Nb3Cr3N [Fd-3m, No. 227], (111) face, terminated by 3 Nb over CrN3 by r2SCAN meta-GGA -> workfunction 3.8 eV
GdRhSi [Pnma, No. 62], (001) face, terminated by Gd over Si by r2SCAN meta-GGA -> workfunction 2.7 eV
Mn2FeB2 [P4/mbm, No. 127], (101) face, 9.0 Å thick film by r2SCAN meta-GGA (remark: doubtful) -> workfunction 4.2 eV
GaGeSb [P-3m1, No. 164], (10-10) face, terminated by GeSb over GeSb by r2SCAN+rVV10 -> workfunction 4.7 eV